Computed values

compound & symmetry & method & ω$_{min}$ of the polar optical modes [cm^-1] \\
\hline
monoclinic TlFeF$_4$ & #11 & derived from displacements and Berry phases for the dielectric response (r²SCAN+U) & 45 \\